First-principles data

junction between ZnTe0.6875Se0.3125 and InP, pseudomorphic on InP(110) by HSE06 + SOC → hole barrier from ZnTe0.6875Se0.3125 into InP 0.272 eV, theoretical bandgap of ZnTe0.6875Se0.3125 1.868 eV, theoretical bandgap of InP 1.384 eV